Calculated properties

Q: What does r2SCAN meta-GGA give for Zr5Al3 (I4/mcm, no. 140)?
A: The unit cell volume (Z = 4) is 659.4 Å³ and the volume per atom is 20.61 Å³.

Task: estimate the PET-MAD-S 1.6 (machine-learned potential) result for Al5P2As3 (I-4m2, no. 119).
Answer: conventional cell volume 438.7 Å³ and number of formula units Z 2

Q: What does PET-OMat-S (machine-learned potential) give for Pt2Ni2SiGe3 (Pm, no. 6)?
A: The unit cell volume is 120.3 Å³ and the number of formula units Z is 1.

Task: estimate the OFR2 result for ScGaAlN3 (P3m1).
Answer: unit cell volume (6 atoms) 58.12 Å³ and volume per atom 9.686 Å³

Q: What does SevenNet-l3i5 (machine-learned potential) give for stannite-type copper cadmium tin selenide?
A: The cell volume V (Z = 2) is 406.0 Å³.

Q: What does DFT-LDA give for Cs2CaH2Cl2 (P4/mmm)?
A: The unit-cell volume (Z = 1) is 199.5 Å³.

Q: What does DFT (PBEsol) give for Fe3ZnC (Pm-3m, no. 221)?
A: The cell volume (5 atoms) is 51.45 Å³.

Q: What does PET-OMAD-S (machine-learned potential) give for GaAlO3 (Cm, no. 8)?
A: The unit cell volume (20 atoms) is 200.0 Å³.

Q: What does DFT (PBEsol) give for TaNb2N3 (P21/m, no. 11)?
A: The unit cell volume is 126.1 Å³ and the number of atoms in the cell is 12.

Q: What does r2SCAN meta-GGA give for MgTa10O26 (Pc)?
A: The cell volume V is 893.9 Å³ and the number of atoms in the cell is 74.

Task: estimate the r2SCAN+rVV10 result for PtSc7Br12 (R-3).
Answer: volume of the unit cell (hexagonal axes, 60 atoms) 1593 Å³

Task: estimate the DFT (PBEsol) result for Ba3Pd3Zn3AlSi2 (Cm, no. 8).
Answer: cell volume 556.3 Å³ and number of formula units Z 2